| Formula | Space group | Theory | Result |
|---|---|---|---|
| ScRh₃C | No. 221 | SevenNet-l3i5 (machine-learned potential) | volume of the conventional unit cell 69.21 Å³; number of formula units Z 1; volume per atom 13.84 Å³ |
| Mg₂Cd₂HgTe₅ | No. 160 | PBEsol | unit-cell volume (hexagonal axes, 30 atoms) 1019 Å³; volume per atom 33.97 Å³ |
| La₇Ni₃ | No. 186 | r²SCAN | volume of the conventional unit cell 567.9 Å³; number of formula units Z 2 |
| SrLa₂ | No. 139 | PET-OMat-S (machine-learned potential) | conventional cell volume (Z = 2) 252.1 Å³; volume per atom 42.01 Å³ |
| CuMoF₆ | No. 148 | r²SCAN | volume of the conventional unit cell (hexagonal axes) 304.0 Å³; number of formula units Z 3 |
| ScZn3GaS6 | R3m | HSE06 | volume of the conventional unit cell (hexagonal axes, Z = 3) 675.5 Å³; volume per atom 20.47 Å³ |
| CoAg | P-6m2 | PBE | unit-cell volume (Z = 1) 29.09 Å³ |
| BiCl₃ | No. 59 | HSE06+D3 | conventional cell volume 241.1 Å³; number of formula units Z 2 |